## monoclinic Cs₂HgZn₃F₁₂ in C2/m
r2SCAN results
mean Bader charge (Cs): 0.95 e
mean Bader charge (Hg): 1.60 e
mean Bader charge (Zn): 1.63 e
mean Bader charge (F): -0.70 e

## monoclinic IrPt₅ in C2/m
r2SCAN results
mean Bader charge (Ir): 0.16 e
mean Bader charge (Pt): -0.03 e

## tetragonal Ag₂InTeSe₄ in I4̄m2
r2SCAN results
mean Bader charge (Ag): 0.40 e
mean Bader charge (In): 1.12 e
mean Bader charge (Te): 0.60 e
mean Bader charge (Se): -0.63 e

## monoclinic FeWCl₅ in C2/c
r²SCAN+U+rVV10 results
mean Bader charge (Fe): 1.35 e
mean Bader charge (W): 1.80 e
mean Bader charge (Cl): -0.63 e

## monoclinic Y₆BiSb₂As₃ in C2/m
r²SCAN+rVV10 results
mean Bader charge (Y): 1.77 e
mean Bader charge (Bi): -1.61 e
mean Bader charge (Sb): -1.71 e
mean Bader charge (As): -1.86 e

## monoclinic KBaAu₂H₆ in C2/c
r2SCAN results
mean Bader charge (K): 0.80 e
mean Bader charge (Ba): 1.44 e
mean Bader charge (Au): -0.40 e
mean Bader charge (H): -0.24 e

## monoclinic RbTaO3 in C2/m
r2SCAN results
mean Bader charge (Rb): 0.87 e
mean Bader charge (Ta): 2.99 e
mean Bader charge (O): -1.29 e

## orthorhombic C₃H₂N₆O₂ in P2₁2₁2₁
r²SCAN+rVV10 results
mean Bader charge (C): 0.97 e
mean Bader charge (H): 0.19 e
mean Bader charge (O): -0.46 e
mean Bader charge (N): -0.40 e

## NaV2O4 in Pmc21
r²SCAN+U results
mean Bader charge (Na): 0.88 e
mean Bader charge (V): 2.07 e
mean Bader charge (O): -1.25 e

## rhombohedral Ir₂Cu₃ in R3̄m
r2SCAN results
mean Bader charge (Ir): -0.13 e
mean Bader charge (Cu): 0.09 e

## triclinic AuSiF₆ in P1̄
r2SCAN results
mean Bader charge (Au): 1.32 e
mean Bader charge (Si): 3.41 e
mean Bader charge (F): -0.79 e

## triclinic C₂₂H₃₀O₄S₂Si₂ in P1̄
r²SCAN+rVV10 results
mean Bader charge (Si): 2.96 e
mean Bader charge (C): -0.33 e
mean Bader charge (O): -1.38 e
mean Bader charge (S): 2.63 e

## orthorhombic copper manganite (CuMn₂O₄) in Imma
r²SCAN+U results
mean Bader charge (Cu): 0.87 e
mean Bader charge (Mn): 1.87 e
mean Bader charge (O): -1.16 e

## rhombohedral PdTi₄S₈ in R3̄m
r2SCAN results
mean Bader charge (Pd): 0.43 e
mean Bader charge (Ti): 1.82 e
mean Bader charge (S): -0.97 e

## monoclinic KBaGdMo₃O₁₂ in C2
r2SCAN results
mean Bader charge (K): 0.88 e
mean Bader charge (Ba): 1.70 e
mean Bader charge (Gd): 2.28 e
mean Bader charge (Mo): 2.74 e
mean Bader charge (O): -1.09 e

## CuMgAs2O7 in P21/c
r²SCAN+U results
mean Bader charge (Cu): 1.33 e
mean Bader charge (Mg): 1.79 e
mean Bader charge (As): 2.88 e
mean Bader charge (O): -1.27 e